First-principles data

Sr2Pt4SnBi3 [P-4m2] was studied in r²SCAN+rVV10, where its conventional cell volume (Z = 1) equals 246.9 Å³ and its volume per atom equals 24.69 Å³.
Within GGA-PBE, Be5Hf [No. 191] is found to have a volume of the conventional unit cell (6 atoms) of 61.16 Å³.
Within GGA-PBEsol, ScIrFeB2 [No. 119] is found to have a unit cell volume (Z = 2) of 111.4 Å³.
Within r²SCAN, ZrIr2Li [No. 123] is found to have a volume of the unit cell of 60.62 Å³ and a number of formula units Z of 1.
ZrNbGe2Sb2 [No. 99] was studied in HSE, where its unit-cell volume (6 atoms) equals 118.8 Å³.
CV2 [No. 60] was studied in r²SCAN, where its volume of the conventional unit cell equals 129.5 Å³ and its number of atoms in the cell equals 12.
Ti8Zn [No. 139] was studied in r²SCAN, where its cell volume V equals 305.5 Å³ and its number of formula units Z equals 2.
Within PET-OMat-S (machine-learned potential), Nb5Pt [No. 65] is found to have a unit cell volume (Z = 2) of 213.1 Å³ and a volume per atom of 17.76 Å³.
Within HSE, TaCr2N [No. 65] is found to have a volume of the unit cell of 90.80 Å³ and a number of formula units Z of 2.
Within GFN1-xTB (tight binding), Pb4HgTeSe4 [No. 87] is found to have a conventional cell volume of 522.3 Å³ and a number of formula units Z of 2.
Within r²SCAN+U, Y2FeScO6 [R3] is found to have a cell volume V (hexagonal axes, Z = 3) of 369.6 Å³.
simple cubic Si was studied in r²SCAN, where its volume of the unit cell equals 16.11 Å³ and its number of atoms in the cell equals 1.
GaAlSb2 [No. 31] was studied in GGA-PBEsol, where its unit-cell volume equals 231.7 Å³ and its number of formula units Z equals 2.
Within GGA-PBEsol, Sr2NbSnO6 [No. 123] is found to have a cell volume (10 atoms) of 133.8 Å³.
Within GGA-PBEsol, GdO2 [No. 12] is found to have a cell volume V of 157.8 Å³, a number of atoms in the cell of 12 and a volume per atom of 13.15 Å³.
Within GGA-PBEsol, MgScGaSe4 [P222] is found to have a volume of the conventional unit cell of 187.6 Å³ and a number of formula units Z of 1.
SiGe7 [No. 215] was studied in GGA-PBE, where its unit cell volume equals 186.5 Å³, its number of formula units Z equals 1 and its volume per atom equals 23.32 Å³.
Within SevenNet-l3i5 (machine-learned potential), Ta2TiNi3Al18 [No. 5] (remark: doubtful: it relaxed to a cell whose proportions differ from the given one's by over 8%) is found to have a unit cell volume (48 atoms) of 732.4 Å³.
Within r²SCAN+rVV10, YZn3GaBi4 [No. 1] is found to have a conventional cell volume of 1846 Å³ and a number of formula units Z of 8.
ErBiW2O9 [Pnma] was studied in LDA, where its conventional cell volume (52 atoms) equals 678.6 Å³.
Within PET-OMat-S (machine-learned potential), B2 TiOs is found to have a unit cell volume (2 atoms) of 29.67 Å³ and a volume per atom of 14.84 Å³.
BaZn2Al4Ga [Immm] was studied in r²SCAN, where its cell volume V equals 320.5 Å³ and its number of formula units Z equals 2.
Within r²SCAN, In2SSe2 [No. 71] is found to have a unit-cell volume (Z = 2) of 250.7 Å³.
Rh4Sn3Pb5 [No. 215] was studied in r²SCAN, where its conventional cell volume (12 atoms) equals 277.2 Å³.